With r2SCAN+rVV10, we obtain for PtSnO4 (P21/c, No. 14) a magnetic moment of 0.00 μB/formula unit.

Calculations on (C4H8O2)(Cl2) (C2/m) with r²SCAN yield a magnetic moment of 0.00 μB/formula unit.

With r²SCAN, we obtain for BaLa2Mn3Sn3 (P4/nmm, No. 129) (remark: the magnetic order is undecided) a total magnetic moment of 0.00 μB per formula unit.

With r²SCAN, we obtain for (H3O)BeAsO4 (P1, No. 1) a total spin moment of 0.00 μB/formula unit.

Calculations on Zr5As2Te4 (R-3m, No. 166) with r2SCAN+rVV10 yield a total magnetization per formula unit of 0.00 Bohr magnetons.

Calculations on Tl2MgV3F12 (C2/m, No. 12) with r2SCAN+U yield a total magnetic moment per formula unit of 7.00 μB.

With PBE+D3, we obtain for A15 vanadium-gallium a magnetic moment per formula unit of 0.5 μB.

Calculations on AgCdTiNbO6 (R3, No. 146) with HSE06 yield a magnetic moment of 0.00 μB/formula unit.